With r2SCAN, we obtain for MgCo6SbAs3 in P-6m2 a DOS at E_F of 0.39 per eV per atom.
Calculations on Ba4Cd3Tl in I4/mmm with r2SCAN yield a DOS at E_F of 0.74 per eV per atom.
With r²SCAN+U+rVV10, we obtain for In4CrBr7 in C2/m a DOS at E_F of 0.26 per eV per atom.
With r²SCAN+U, we obtain for SrFe4Am3O12 in Pm a DOS at E_F of 0.42 per eV per atom.
Calculations on ZrTiCu4 in P4/mmm with r2SCAN yield a DOS at E_F of 0.37 per eV per atom.
With r2SCAN, we obtain for LaRh3As2 in C2/m a DOS at E_F of 0.34 per eV per atom.
Calculations on RhHfTe4 in P2/m with r²SCAN+rVV10 yield a DOS at E_F of 0.41 per eV per atom.
Calculations on Sr2CaPt4Ga3 in P-4m2 with r2SCAN yield a DOS at E_F of 0.49 per eV per atom.